Calculated properties

Q: What does PET-OMat-S (machine-learned potential) give for Ni3Cu2Al5 in P4/mmm?
A: The cell volume (10 atoms) is 124.6 Å³ and the volume per atom is 12.46 Å³.

Task: estimate the r2SCAN result for As1 Cu1 O6 Pt1 in P3̄1c, No. 163.
Answer: cell volume (18 atoms) 182.5 Å³ and volume per atom 10.14 Å³

Q: What does rVV10 give for PbO in Pmn21?
A: The cell volume is 78.01 Å³ and the number of formula units Z is 2.

Task: estimate the PBEsol result for Se1 Zn1 in P4₂/mnm, No. 136.
Answer: cell volume 188.4 Å³ and number of atoms in the cell 8

Task: estimate the PBEsol result for Ni1 O6 Re1 Sr2 in Fm3̄m, No. 225 (remark: doubtful).
Answer: cell volume 481.7 Å³, number of atoms in the cell 40 and volume per atom 12.04 Å³

Task: estimate the r2SCAN result for C1 P1 Zr3 in Cmcm, No. 63.
Answer: cell volume (20 atoms) 333.4 Å³

Task: estimate the r²SCAN0 result for C2 Li1 O2 in C2/m, No. 12.
Answer: cell volume 216.7 Å³, number of atoms in the cell 20 and volume per atom 10.83 Å³

Task: estimate the HSE06 result for Ag1 F1 Sr1 Te1 in P4/nmm, No. 129.
Answer: cell volume 183.3 Å³ and number of atoms in the cell 8

Task: estimate the PBEsol result for rhombohedral KNbO₃.
Answer: cell volume (hexagonal axes, Z = 3) 192.5 Å³ and volume per atom 12.83 Å³

Task: estimate the PET-OMat-S (machine-learned potential) result for CdCo3O4 in Pm-3m (remark: not the ground state).
Answer: cell volume (Z = 1) 88.41 Å³

Task: estimate the r2SCAN result for Ge3 N4 in I4̄3d, No. 220.
Answer: cell volume 315.3 Å³ and number of formula units Z 4

Q: What does r2SCAN give for Ti4Ta2Sn3C4 in R3m?
A: The cell volume (hexagonal axes) is 563.9 Å³ and the number of formula units Z is 3.

Task: estimate the r2SCAN result for MgYCo4 in F-43m.
Answer: cell volume (24 atoms) 345.0 Å³ and volume per atom 14.37 Å³

Q: What does r2SCAN give for B1 N1 Th1 in Cmcm, No. 63?
A: The cell volume is 161.6 Å³ and the number of atoms in the cell is 12.

Q: What does HSE06 give for Ti2TaMo3 in Pm?
A: The cell volume is 96.21 Å³, the number of formula units Z is 1 and the volume per atom is 16.03 Å³.

Q: What does r2SCAN give for BaMnRhP2 in I-4m2?
A: The cell volume (10 atoms) is 191.8 Å³.

Task: estimate the MACE-MPA-0 (machine-learned potential) result for Ag1 Al5 in P2/m, No. 10.
Answer: cell volume 99.60 Å³ and number of atoms in the cell 6

Task: estimate the r2SCAN result for Fe7Co2 in P-3m1.
Answer: cell volume (9 atoms) 103.1 Å³

Task: estimate the r2SCAN result for BaLaF5 in P21/c.
Answer: cell volume (Z = 4) 435.7 Å³

Q: What does TM give for zinc-blende MgSe?
A: The cell volume (8 atoms) is 207.3 Å³.

Task: estimate the r2SCAN result for Cd5 S1 Se2 Te2 in Cm, No. 8.
Answer: cell volume 609.5 Å³ and number of formula units Z 2

Task: estimate the r2SCAN result for Cr4 V1 W5 in P4/mmm, No. 123.
Answer: cell volume (10 atoms) 138.1 Å³

Task: estimate the r2SCAN result for F3 La1 in P6₃/mmc, No. 194.
Answer: cell volume (8 atoms) 109.4 Å³

Q: What does PBE+D3(BJ) give for Ga2 N1 P1 in Cm, No. 8?
A: The cell volume is 250.9 Å³ and the number of formula units Z is 4.

Task: estimate the PBEsol result for Fe1 Li1 O2 in I4₁/amd, No. 141.
Answer: cell volume (Z = 4) 129.3 Å³ and volume per atom 8.079 Å³

Task: estimate the r2SCAN result for Cs3 Li1 Pb4 in Pmn2₁, No. 31.
Answer: cell volume (16 atoms) 794.2 Å³

Task: estimate the HSEsol result for O3 Sb1 Tl1 in R3m, No. 160.
Answer: cell volume (hexagonal axes, Z = 12) 861.6 Å³ and volume per atom 14.36 Å³

Q: What does r²SCAN+rVV10 give for Ac2 K3 Np1 Se6 in C2/m, No. 12?
A: The cell volume (24 atoms) is 786.7 Å³.

Task: estimate the LDA result for K2 Li2 S4 Ti1 in C222, No. 21.
Answer: cell volume (Z = 2) 396.7 Å³ and volume per atom 22.04 Å³

Task: estimate the PBE result for Mg1 O6 Sn1 Zn4 in P3m1, No. 156.
Answer: cell volume 159.9 Å³ and number of atoms in the cell 12

Q: What does PBEsol give for CaCu2 in Imma?
A: The cell volume is 212.7 Å³ and the number of atoms in the cell is 12.

Q: What does HSE06+D3 give for O in P4₂/mnm, No. 136 (remark: doubtful: two programs disagree under rVV10)?
A: The cell volume (4 atoms) is 76.44 Å³.